{"formula": "sillenite-type Bi12GeO20", "case": "sodium interstitial", "xc": "r2SCAN, against HSE06's band edges", "donor ionization energy ΔED from the conduction band edge [eV]": 0.06, "min(ET − EV, EC − ET) for the deepest defect level [eV]": 0.06}
{"formula": "indium aluminum arsenide (In7AlAs8)", "sg": "F-43m", "case": "nickel interstitial", "xc": "r2SCAN+rVV10, against HSE06's band edges", "donor ionization energy ΔED from the conduction band edge [eV]": 0.20, "min(ET − EV, EC − ET) for the deepest defect level [eV]": 0.20}
{"formula": "beta-GeS2", "sg": "P21/c", "case": "antimony substituting for germanium", "xc": "r2SCAN+rVV10, against HSE06's band edges", "donor ionization energy ΔED from the conduction band edge [eV]": 1.87, "acceptor CTL w.r.t. VBM [eV]": 2.14, "min(ET − EV, EC − ET) for the deepest defect level [eV]": 1.60, "photon energy ħω_max at the maximum of the defect emission band [eV]": 1.19, "classical carrier capture barrier ΔEb [eV]": 0.51}
{"formula": "Ga3AsTe2Se", "sg": "Cm", "case": "chromium substituting for gallium", "xc": "r2SCAN+rVV10, against HSE06's band edges", "donor ionization energy ΔED from the conduction band edge [eV]": 1.28, "acceptor CTL w.r.t. VBM [eV]": 0.66, "min(ET − EV, EC − ET) for the deepest defect level [eV]": 0.66}
{"formula": "CaAl2O4", "sg": "P21/m", "case": "interstitial Ag", "xc": "r2SCAN, against HSE06's band edges", "donor ionization energy ΔED from the conduction band edge [eV]": 1.50, "acceptor CTL w.r.t. VBM [eV]": 5.82, "min(ET − EV, EC − ET) for the deepest defect level [eV]": 1.50}
{"formula": "magnesium phosphide (MgP2)", "sg": "Pna21", "case": "scandium substituting for phosphorus", "xc": "r2SCAN, against HSE06's band edges", "donor ionization energy ΔED from the conduction band edge [eV]": 1.03, "acceptor CTL w.r.t. VBM [eV]": 2.05, "min(ET − EV, EC − ET) for the deepest defect level [eV]": 1.02, "photon energy ħω_max at the maximum of the defect emission band [eV]": 0.46, "classical carrier capture barrier ΔEb [eV]": 0.09}
{"formula": "BeCN2", "sg": "I-4m2", "case": "calcium interstitial", "xc": "r2SCAN, against HSE06's band edges", "donor ionization energy ΔED from the conduction band edge [eV]": 2.89, "acceptor CTL w.r.t. VBM [eV]": 3.11, "min(ET − EV, EC − ET) for the deepest defect level [eV]": 2.12}
{"formula": "Zn2GaO2N", "sg": "Cmc21", "case": "hydrogen interstitial", "xc": "a hydrogen-like model (on r2SCAN's band mass)", "remark": "a hydrogen-like estimate", "donor ionization energy ΔED from the conduction band edge [eV]": 0.03, "min(ET − EV, EC − ET) for the deepest defect level [eV]": 0.03}